Task: estimate the r²SCAN result for In2AlN3 [Cmc21].
Answer: vibrational entropy (50 K) 7.8 J/(mol K), vibrational entropy (100 K) 28.2 J/(mol K), vibrational entropy (200 K) 70.8 J/(mol K), vibrational entropy (298 K) 108.6 J/(mol K), vibrational entropy (600 K) 195.6 J/(mol K) and vibrational entropy (1000 K) 267.6 J/(mol K)

Q: What does PBEsol+DMFT give for V4As2CN [P-3m1] (on the lattice of V4Au2CN)?
A: The electronic heat capacity coefficient γ is 28.504 mJ/(mol K²).

Q: What does r²SCAN give for GdV6Sn6 [P6/mmm, #191]?
A: The energy above hull is 0.0 meV/atom, the cohesive energy is 4.25 eV/atom, the states at Fermi level is 0.45 per eV per atom, the unenhanced Sommerfeld coefficient is 13.8 mJ/(mol K²), the density is 7.83 g/cm³ and the formation energy with spin-orbit coupling is -0.275 eV/atom.

Q: What does r2SCAN+rVV10, harmonic give for α-Bi4(P2Se6)3?
A: The ratio of the lowest phonon gap's upper edge to its lower (1 if there is no gap) by r2SCAN is 1.16, the zero-point energy by r2SCAN is 32.3 meV per atom and the vibrational entropy at 298 K by r2SCAN is 1075 J/(mol K).

Q: What does r²SCAN give for Ca6CuAg3 [P21/m, #11]?
A: The energy above hull is 80 meV/atom, the cohesive energy is 2.65 eV/atom, the states at Fermi level is 0.66 per eV per atom, the unenhanced Sommerfeld coefficient is 15.5 mJ/(mol K²) and the density is 3.49 g/cm³.

Q: What does r2SCAN+rVV10 give for non-crystalline Ti0.88Ta0.12Ox (remark: a learned potential made the glass)?
A: The vibrational entropy at 300 K is 2.09 k_B per atom and the zero-point energy is 74.5 meV/atom.

Q: What does r²SCAN give for zinc blende BN?
A: The vibrational entropy (50 K) is 0.0 J/(mol K), the vibrational entropy (100 K) is 0.2 J/(mol K), the vibrational entropy (200 K) is 2.2 J/(mol K), the vibrational entropy (298 K) is 6.4 J/(mol K), the vibrational entropy (600 K) is 24.6 J/(mol K) and the vibrational entropy (1000 K) is 45.0 J/(mol K).
Experimentally, BN (phase not stated) has a standard entropy of 3.67 cal/(mol K) (298 K).

Q: What does r2SCAN+rVV10 give for Y2S [P4/nmm, #129]?
A: The energy above hull is 9 meV/atom, the cohesive energy is 5.46 eV/atom, the states at Fermi level is 0.34 per eV per atom, the unenhanced Sommerfeld coefficient is 2.37 mJ/(mol K²) and the density is 4.54 g/cm³.

Task: estimate the r²SCAN result for Nb2VMn3 [P63/mmc].
Answer: cohesive energy 4.62 eV/atom, states at Fermi level 0.79 per eV per atom, unenhanced Sommerfeld coefficient 11.16 mJ/(mol K²) and density 7.63 g/cm³

Q: What does r²SCAN give for Ba2Ca3Pd2 [C2/m, #12]?
A: The energy above hull is 48 meV/atom, the cohesive energy is 3.05 eV/atom, the states at Fermi level is 0.54 per eV per atom, the unenhanced Sommerfeld coefficient is 8.89 mJ/(mol K²) and the density is 4.09 g/cm³.

Q: What does r²SCAN give for LaPd3Al5 [Cmcm]?
A: The energy above hull is 62 meV/atom, the cohesive energy is 4.57 eV/atom, the states at Fermi level is 0.38 per eV per atom, the unenhanced Sommerfeld coefficient is 8.10 mJ/(mol K²) and the density is 5.91 g/cm³.

Task: estimate the r²SCAN result for Ni2Pt [Cm, #8].
Answer: energy above hull 82 meV/atom, cohesive energy 5.02 eV/atom, states at Fermi level 0.88 per eV per atom, unenhanced Sommerfeld coefficient 6.27 mJ/(mol K²), density 13.82 g/cm³ and formation energy with spin-orbit coupling -0.019 eV/atom

Q: What does r2SCAN+rVV10 give for Ba2ScGeS5 [Cmc21, #36]?
A: The energy above hull is 85 meV/atom, the cohesive energy is 4.96 eV/atom, the states at Fermi level is 0.04 per eV per atom, the unenhanced Sommerfeld coefficient is 0.90 mJ/(mol K²) and the density is 4.03 g/cm³.

Task: estimate the r²SCAN result for MnAu6Al [I4/mmm, #139].
Answer: energy above hull 28 meV/atom, cohesive energy 3.64 eV/atom, states at Fermi level 0.28 per eV per atom, unenhanced Sommerfeld coefficient 5.28 mJ/(mol K²), density 15.6 g/cm³ and formation energy with spin-orbit coupling -0.225 eV/atom

Task: estimate the PBEsol+DMFT result for the Tb2Pd2In (100) surface [P4/mbm, #127] (3.8 Å slab).
Answer: electronic heat capacity coefficient γ 9.900 mJ/(mol K²)

Q: What does r²SCAN give for SrRh2Sn [P63/mmc, #194]?
A: The energy above hull is 70 meV/atom, the cohesive energy is 4.47 eV/atom, the states at Fermi level is 0.34 per eV per atom, the unenhanced Sommerfeld coefficient is 3.20 mJ/(mol K²), the density is 7.47 g/cm³ and the formation energy with spin-orbit coupling is -0.487 eV/atom.

Task: estimate the r²SCAN result for ZrFeRhSi2 [I-4m2, #119].
Answer: energy above hull 49 meV/atom, cohesive energy 5.79 eV/atom, states at Fermi level 0.56 per eV per atom, unenhanced Sommerfeld coefficient 6.60 mJ/(mol K²) and density 6.90 g/cm³

Task: estimate the PBEsol+DMFT result for NbTaCr2C4 [R-3m, #166].
Answer: electronic heat capacity coefficient γ 47.720 mJ/(mol K²)

Task: estimate the a learned potential, harmonic, at constant volume, without any electrons' part, on a structure that the potential relaxed and DFT didn't result for Cu15BeB16PSe31 [P1, #1].
Answer: harmonic heat capacity at 298 K by a learned potential 1325 J/(mol K)

Q: What does r2SCAN+U give for ZnNiF5 [C2/c, #15]?
A: The vibrational entropy (50 K) is 15.4 J/(mol K), the vibrational entropy (100 K) is 49.0 J/(mol K), the vibrational entropy (200 K) is 116.2 J/(mol K), the vibrational entropy (298 K) is 170.1 J/(mol K), the vibrational entropy (600 K) is 280.0 J/(mol K) and the vibrational entropy (1000 K) is 366.1 J/(mol K).

Q: What does r²SCAN give for CeCoPH [P4/nmm]?
A: The energy above hull is 0.0 meV/atom, the cohesive energy is 4.59 eV/atom, the states at Fermi level is 0.84 per eV per atom, the unenhanced Sommerfeld coefficient is 7.88 mJ/(mol K²) and the density is 6.71 g/cm³.

Task: estimate the r²SCAN result for V3Ga [Cmcm, #63].
Answer: energy above hull 29 meV/atom, cohesive energy 4.46 eV/atom, states at Fermi level 0.49 per eV per atom, unenhanced Sommerfeld coefficient 4.64 mJ/(mol K²) and density 6.80 g/cm³
Experimentally, V3Ga (A15 (Cr3Si type), Pm-3n) has a density of 6.6 g/cm³. Experimentally, V3Ga (A15, Pm-3n) has a Sommerfeld coefficient of 96 mJ/(mol K²).

Task: estimate the PBEsol+DMFT result for Nb2Pt3Zn [P4/mmm, #123].
Answer: electronic heat capacity coefficient γ 7.290 mJ/(mol K²)

Task: estimate the r²SCAN result for Mg2Pd5SnSi2 [P4/mbm, #127].
Answer: energy above hull 69 meV/atom, cohesive energy 4.24 eV/atom, states at Fermi level 0.30 per eV per atom, unenhanced Sommerfeld coefficient 7.1 mJ/(mol K²), density 7.69 g/cm³ and formation energy with spin-orbit coupling -0.582 eV/atom

Task: estimate the PBEsol+DMFT result for Y5NiSe4 [I4/m] (+0.8% biaxial strain in the (001) plane).
Answer: electronic heat capacity coefficient γ 17.28 mJ/(mol K²)

Task: estimate the r²SCAN result for Cu3Al:Au (5 Au_Cu per 18 Cu sites).
Answer: volume change on forming from the elements -3.39 %, heat of formation -0.234 eV/atom and energy above competing phases -0.015 eV/atom

Q: What does PBEsol+DMFT give for La4Pd2Zn2BC [I4/mmm, #139]?
A: The electronic heat capacity coefficient γ is 15.15 mJ/(mol K²).

Q: What does r²SCAN give for Al2WO6 [P42/mnm]?
A: The vibrational entropy (50 K) is 3.6 J/(mol K), the vibrational entropy (100 K) is 19.8 J/(mol K), the vibrational entropy (200 K) is 70.2 J/(mol K), the vibrational entropy (298 K) is 122.4 J/(mol K), the vibrational entropy (600 K) is 247.5 J/(mol K) and the vibrational entropy (1000 K) is 354.6 J/(mol K).

Q: What does PBEsol+DMFT give for CoPtNi2 [I-4m2]?
A: The electronic heat capacity coefficient γ is 89.04 mJ/(mol K²).

Task: estimate the r²SCAN result for Pd8Pt2Te [C2/m, #12].
Answer: energy above hull 22 meV/atom, cohesive energy 4.33 eV/atom, states at Fermi level 1.05 per eV per atom, unenhanced Sommerfeld coefficient 27.3 mJ/(mol K²), density 13.34 g/cm³ and formation energy with spin-orbit coupling -0.106 eV/atom

Task: estimate the r2SCAN, harmonic, at constant volume result for ZnTi4N3 [Cmcm].
Answer: harmonic heat capacity at 298 K by r2SCAN 153.6 J/(mol K)

Task: estimate the r2SCAN+rVV10 result for non-crystalline Hf0.44Zr0.32Al0.16Ta0.08O1.96 (remark: a learned potential made the glass).
Answer: vibrational entropy at 300 K 2.24 k_B per atom and zero-point energy 71.5 meV/atom